Computed values

Crystal, Symmetry, Functional, Result
tetragonal Cs2Ca6Au2PbSb3, "P4mm, #99", r2SCAN+rVV10, unit cell volume 466.9 Å³; number of atoms in the cell 14; volume per atom 33.35 Å³
monoclinic Ti4RuIrSi4, "C2/m, #12", vdW-DF2, unit cell volume (Z = 2) 313.2 Å³